Computed values

We ran r²SCAN+SOC on electron transport in orthorhombic BaVO3Cl [Pnma] and found that its Seebeck coefficient at 900 K and a carrier concentration of 1e+18 cm⁻³ is -760 uV/K, its Seebeck coefficient at 900 K and a carrier concentration of 1e+19 cm⁻³ is -562 uV/K, its Seebeck coefficient at 900 K and a carrier concentration of 1e+20 cm⁻³ is -363 uV/K and its Seebeck coefficient at 900 K and a carrier concentration of 1e+21 cm⁻³ is -164 uV/K.